First-principles data

Q: What does PET-MAD-S 1.6 (machine-learned potential) give for TaNbO5 in P21/m?
A: The conventional cell volume (14 atoms) is 194.4 Å³.

Task: estimate the r2SCAN meta-GGA result for monoclinic Br₄CdCl₂IrRb in C2.
Answer: conventional cell volume 593.2 Å³ and number of atoms in the cell 18

Q: What does r2SCAN+rVV10 give for K2NaRuCl6 in C2/m?
A: The conventional cell volume (Z = 2) is 493.2 Å³.

Q: What does r2SCAN+SOC give for tetragonal HfMo₄N₄Zr₃ in I4mm?
A: The conventional cell volume is 321.0 Å³ and the number of formula units Z is 2.